Computed values

Within r2SCAN+rVV10, non-crystalline Al2O3-SiO2-B2O3 (molar ratio 48.8:40:11.2) (remark: a learned potential made the glass) is found to have a 300 K min. thermal conductivity (Cahill-Pohl) of 1.3 W/m-K, a high-temperature amorphous limit of thermal conductivity (Cahill–Pohl) of 1.6 W/m-K, a longitudinal speed of sound of 6.86 km/s and a transverse sound velocity vt of 3.93 km/s.

monoclinic K3Ac2PuS6 (C2/m) was studied in r2SCAN+rVV10, where its magnetic moment at the Pu site equals 4.76 μ_B.

Within r2SCAN + SOC, free carriers (electrons) in monoclinic iridium diphosphide (IrP2) (P2_1/c) (remark: The undoped crystal's own electrons and holes change the coefficient by 10 μV/K or more up to 10¹⁸ per cm³ at 600 K and up to 10¹⁹ at 900 K, and the second set's often at heavier doping and lower temperature too. Those values, of which some even have their sign reversed, hang on the gap, and on giving electrons and holes the same relaxation time. r2SCAN usually makes a gap too narrow. HSE06 gives these bands a gap of 1.17 eV) is found to have a (S²σ/τ)_max at T = 300 K of 4.2 ×10¹⁰ W/(m K² s), a (S²σ/τ)_max at T = 600 K of 11 ×10¹⁰ W/(m K² s) and a (S²σ/τ)_max at T = 900 K of 21 ×10¹⁰ W/(m K² s).

sulfoapatite Ba10(PO4)6S was studied in r2SCAN, where its Ba 5p PDOS per atom integrated over occupied states equals 5.9, its Ba 5p-band center vs. VBM (occupied states) equals -11.39 eV, its P 3p PDOS per atom integrated over occupied states equals 1.1, its P 3p-band center vs. VBM (occupied states) equals -5.60 eV, its O 2p PDOS per atom integrated over occupied states equals 5.2 and its O 2p-band center vs. VBM (occupied states) equals -3.35 eV.